Calculated properties

defect chalcopyrite In2ZnSe4 / r²SCAN+rVV10 / minimum Zn–Se interatomic distance 2.46 Å / minimum In–Se interatomic distance 2.60 Å
LiRhF6 in R-3 / r2SCAN / mean on-site interatomic force constant (IFC) for Li 39 N/m / mean on-site interatomic force constant (IFC) for Rh 889 N/m / mean on-site interatomic force constant (IFC) for F 149 N/m
trigonal Al2InPSb2 in P3m1 / PBEsol (remark: without LO-TO splitting) / highest optical phonon frequency at Γ 337 cm⁻¹
amorphous 40.8Ta2O5–42.3GeO2–16.9ZrO2 (mol%) / r²SCAN+rVV10 (remark: a learned potential made the glass) / 300 K min. thermal conductivity (Cahill-Pohl) 0.72 W/(m·K) / Cahill-Pohl minimum thermal conductivity at high temperature 0.77 W/(m·K) / P-wave velocity VP 3.85 km/s / transverse acoustic velocity 2.15 km/s
Ca2AcNbO6 in Pc / r2SCAN / distance to the convex hull 0.0 meV per atom / cohesive energy 6.47 eV/atom / crystal density 5.88 g/cm3 / formation energy E_f calculated with spin–orbit coupling (SOC) -3.354 eV/atom
orthorhombic CuLaCaSe2Te in Cmcm, arsenic dopant on a tellurium site (As_{Te}), site fraction 1/6 / DD-RSH-CAM (remark: doubtful: the k-mesh, or the interpolation on it, may be too coarse) / calculated widest gap in the density of states around EF 0.953 eV / net μ_spin per cell 1 μB / largest local magnetic moment (spin contribution) 0.248 μB
Hf4O in Cmce / r2SCAN / shear modulus 84 GPa / Young's modulus 212 GPa
RuAl2 in I4/mmm / HSE06+SOC / ratio of a-axis electrical conductivity to relaxation time at 300 K without doping 0.00061 ×10¹⁸ per Ω m s / ratio of a-axis electrical conductivity to relaxation time at 600 K without doping 0.15 ×10¹⁸ per Ω m s / ratio of a-axis electrical conductivity to relaxation time at 900 K without doping 1.3 ×10¹⁸ per Ω m s / σcc/τ at zero doping and T = 300 K 0.00099 ×10¹⁸ per Ω m s / σcc/τ at zero doping and T = 600 K 0.25 ×10¹⁸ per Ω m s / σcc/τ at zero doping and T = 900 K 2.1 ×10¹⁸ per Ω m s
rhombohedral TlLiNa2Cl6 in R3 / r²SCAN+rVV10 / distance to the convex hull 9 meV per atom / cohesive energy 3.06 eV/atom / crystal density 3.16 g/cm3 / formation energy E_f calculated with spin–orbit coupling (SOC) -1.642 eV/atom
Al (110) (Fm-3m)/Ba3P4 (010) (Fdd2) interface / r²SCAN+rVV10 (remark: this method failed a lab check: work of separation) / interface separation energy 0.883 J/m^2
monoclinic Zn8Ir3 in C2/m / r2SCAN / ⟨q_Bader⟩(Ir) -0.99 e / ⟨q_Bader⟩(Zn) 0.37 e
tetragonal Li2TeO4 in P4122 / r2SCAN / phonon frequency ω of the mode with the highest Raman intensity 787 cm⁻¹ / percentage contribution of the strongest mode to the total integrated Raman intensity 34 / scattering efficiency of the most intense Raman band 220 ×10⁻⁹ per cm per sr / Raman scattering efficiency integrated over the whole spectrum 640 ×10⁻⁹ per cm per sr / average ion-clamped dielectric constant 3.16
LaYS2 in P4/mmm / r2SCAN / unscreened Drude plasma frequency ħω_p 6.08 eV / lowest plasmon excitation energy 2.90 eV / spectral width of the transmission window above the plasmon 0.00 eV / plasmonic FOM (−Re ε/Im ε) at 633 nm 1.9 / solar absorptance at zero transmittance 31 % / visible light transmittance of a 10 nm film 75 %
orthorhombic C9H20N2O4 in Cmc21 / r²SCAN+rVV10 / per-atom electron population of the occupied C(2p) states 3.0 / mean energy of the filled carbon 2p states measured from the valence band edge -4.26 eV / per-atom electron population of the occupied H(1s) states 0.7 / mean energy of the filled hydrogen 1s states measured from the valence band edge -4.89 eV / per-atom electron population of the occupied O(2p) states 4.6 / mean energy of the filled oxygen 2p states measured from the valence band edge -3.03 eV
hexagonal BiAgBa in P63/mmc / r²SCAN+rVV10 / electric field gradient Vzz at Ba 0.08 ×10²¹ V/m² / asymmetry parameter of the electric field gradient at Ba 0.00 / absolute value of eQV_zz/h at the barium nucleus 0.464 MHz / highest-frequency Ba NQR line 0.232 MHz / electric field gradient Vzz at Ag 15.2 ×10²¹ V/m² / asymmetry parameter of the electric field gradient at Ag 0.00
orthorhombic VAlMgO4 in Imma / r²SCAN+U / largest sphere-integrated spin magnetisation 1.50 μB / min E(other magnetic orders) − min E(altermagnetic orders) -0.1 meV per magnetic atom
HfMoSnS6 in Cm / r²SCAN+D3(BJ) / crystal density 5.128 g/cm3 / average nearest-neighbor distance 2.470 Å / a-axis lattice constant 13.11 Å / cell length b 3.505 Å / lattice constant c 8.528 Å / β (conventional cell) 104.7 degrees
monoclinic MoCrGa2O6 in C2/c, 600 K / r²SCAN+U / lattice thermal conductivity κL in the a direction 8.8 W/(m·K) / lattice thermal conductivity along the b axis 11 W/(m·K) / lattice thermal conductivity κl in the c direction 14 W/(m·K)
InGa7Se20 in Cm, (001) surface / r²SCAN+rVV10 / surface formation energy 0.2 J/m^2
Na6ZnS4 in P63mc / r2SCAN / static dielectric constant ε0 8
triclinic C9H6O7Sr in P-1 / r²SCAN+rVV10 / bulk modulus of elasticity 20.1 GPa
orthorhombic OsPuRbO6 in Imma / r2SCAN / absolute local spin moment on Pu including SOC 2.59 μB / net spin moment μS from a spin-orbit calculation 2.97 μB per formula unit
monoclinic Sr2PtO8H8 in P21/c / r2SCAN / one-dimensional rms displacement of Sr atoms at 298 K 0.094 Å / one-dimensional rms displacement of Pt atoms at 298 K 0.074 Å / one-dimensional rms displacement of O atoms at 298 K 0.106 Å / one-dimensional rms displacement of H atoms at 298 K 0.164 Å
orthorhombic RhMgCuO4 in Imma / r2SCAN / spontaneous magnetization 0.31 T / DOS spin polarization at EF -100 %
Ba6As2PS in P21/c / r²SCAN+rVV10 / electric field gradient Vzz at S -1.38 ×10²¹ V/m² / asymmetry parameter of the electric field gradient at S 0.81 / absolute value of eQV_zz/h at the sulfur nucleus 2.32 MHz / highest-frequency S NQR line 1.28 MHz
HfTi4In in Cmmm / r2SCAN / width of the hyperbolic frequency range 0.00 eV / mean imaginary part of the interband dielectric function from 800 to 2500 nm 41
HfTe2/1L MoTe2 / r²SCAN+rVV10 / unrelaxed work of adhesion 0.264 J/m^2 / interlayer distance 3.76 Å / contact work function 4.88 eV / vacuum level with the sheet relative to that without it -0.0978 eV
rhombohedral HoRbS2 in R-3m, electrons in the conduction band / HSE06 / highest power factor normalised by the relaxation time at 300 K 12 ×10¹⁰ W/(m K² s) / highest power factor normalised by the relaxation time at 600 K 33 ×10¹⁰ W/(m K² s) / highest power factor normalised by the relaxation time at 900 K 60 ×10¹⁰ W/(m K² s)
rhombohedral NiHg2TeO6 in R-3, neutral vacant oxygen site (Vac_{O}), simulation box of 40 atoms / HSE06 (remark: not the ground state) / calculated widest gap in the density of states around EF 1.293 eV / calculated gap between the highest occupied and lowest unoccupied levels 1.293 eV / net μ_spin per cell 8 μB / largest local magnetic moment (spin contribution) 1.770 μB
ScRbO2, (110) surface slab, ~10 Å thick, indexed on the ordered crystal's axes, outermost Rb replaced by K / HSE06 / calculated bandgap 4.0 eV
tetragonal Ag3Sc2Y in P4/mmm / r2SCAN / electric field gradient Vzz at Y -3.16 ×10²¹ V/m² / asymmetry parameter of the electric field gradient at Y 0.00 / electric field gradient Vzz at Sc 0.65 ×10²¹ V/m² / asymmetry parameter of the electric field gradient at Sc 0.00 / absolute value of eQV_zz/h at the scandium nucleus 3.48 MHz / highest-frequency Sc NQR line 0.745 MHz
half-Heusler CoTiSb, +1.5% equibiaxial strain in (001), other strain components zero / PBEsol (remark: doubtful) / electron band mass 2.17 m_e